Simulation summary

When Nb2CrFeO8 [P2, No. 3] is calculated with r²SCAN+U, the conventional cell volume (12 atoms) is 129.6 Å³.

When C4H20B4Cl2P2O6 [P-1, No. 2] is calculated with r²SCAN+D3(BJ), the conventional cell volume is 376.4 Å³ and the number of formula units Z is 1.

When In2ZnAg2 [C2/c, No. 15] is calculated with r2SCAN, the conventional cell volume (Z = 4) is 394.4 Å³ and the volume per atom is 19.72 Å³.

We ran PET-MAD-S 1.6+D3(BJ) (machine-learned potential) on InAl7P6As2 [C2, No. 5] and found that its conventional cell volume is 684.0 Å³, its number of formula units Z is 2 and its volume per atom is 21.38 Å³.